Calculated properties

We ran PBEsol on shandite-type Tl2Ni3S2 and found that its unit cell volume (hexagonal axes, 21 atoms) is 348.5 Å³.
We ran r2SCAN+rVV10 on CdBaSbF (P4/nmm, No. 129) and found that its unit cell volume (8 atoms) is 204.0 Å³.
When AgAu2Cu2 (C2/c, No. 15) is calculated with r2SCAN, the cell volume (Z = 4) is 303.4 Å³.
When Ga2NbTi3N2 (P3m1, No. 156) is calculated with r2SCAN, the cell volume (Z = 1) is 105.4 Å³ and the volume per atom is 13.17 Å³.
When W8Ti (I4/mmm, No. 139) is calculated with PBEsol, the unit-cell volume is 281.4 Å³ and the number of atoms in the cell is 18.
We ran PBEsol on GST-124 (R-3m, No. 166) and found that its cell volume V (hexagonal axes) is 605.8 Å³ and its number of formula units Z is 3.
When AlZr3 (Pm-3n, No. 223) is calculated with PET-OMAD-S (machine-learned potential), the volume of the conventional unit cell (8 atoms) is 164.4 Å³.
When GaAgP2S6 (C2, No. 5) is calculated with r2SCAN+D3(BJ), the unit cell volume (Z = 2) is 408.6 Å³.
When Au5Ta (C2/m, No. 12) is calculated with MACE-MPA-0 (machine-learned potential), the conventional cell volume is 216.2 Å³ and the number of formula units Z is 2.
We ran rVV10 on Zr3S4Te2 (P3m1, No. 156) and found that its cell volume V is 232.0 Å³, its number of atoms in the cell is 9 and its volume per atom is 25.78 Å³.
We ran r2SCAN+rVV10 on NbPdS3 (Pm) and found that its cell volume (80 atoms) is 1528 Å³ and its volume per atom is 19.10 Å³.
When Zn3Hg3SSe5 (P3m1, No. 156) is calculated with Stillinger-Weber (force field), the cell volume V (12 atoms) is 298.0 Å³.
When BaMnP (P4/nmm) is calculated with r2SCAN, the cell volume is 167.8 Å³ and the number of formula units Z is 2.
We ran SOGGA on Ag2Ce2O2TeS (Imma, No. 74) and found that its unit cell volume (32 atoms) is 591.3 Å³.
When Sc2LuF9 (R-3, No. 148) is calculated with PET-MAD-S 1.6 (machine-learned potential), the unit cell volume (hexagonal axes) is 453.1 Å³ and the number of atoms in the cell is 36.
We ran HISS on AlZr5HfAs2 (Amm2, No. 38) and found that its cell volume (Z = 2) is 360.4 Å³ and its volume per atom is 20.02 Å³.
We ran HSE06 on Fe3Mn (P63/mmc, No. 194) and found that its unit cell volume is 111.6 Å³ and its number of formula units Z is 2.
We ran PBE on thallium(I) orthovanadate (P63, No. 173) and found that its unit-cell volume is 414.7 Å³ and its number of atoms in the cell is 16.
We ran r2SCAN+U+rVV10 on VYI5 (P-3, No. 147) and found that its cell volume is 1578 Å³, its number of atoms in the cell is 42 and its volume per atom is 37.58 Å³.
We ran MS-B86bl on LiNbO3-type zinc metagermanate and found that its volume of the conventional unit cell (hexagonal axes, 30 atoms) is 293.0 Å³ and its volume per atom is 9.768 Å³.
When Y2Ru2In (P4/mbm) is calculated with r2SCAN, the unit cell volume (Z = 2) is 212.3 Å³ and the volume per atom is 21.23 Å³.
When GaNiLa (Pnma, No. 62) is calculated with r2SCAN, the unit cell volume (Z = 4) is 235.0 Å³.
We ran PET-OMat-S (machine-learned potential) on Ni2Ir5Fe2Si (P4/mmm, No. 123) and found that its unit cell volume is 130.5 Å³, its number of formula units Z is 1 and its volume per atom is 13.05 Å³.
When calcite-type gallium orthoborate is calculated with r2SCAN, the volume of the conventional unit cell (hexagonal axes) is 258.0 Å³ and the number of atoms in the cell is 30.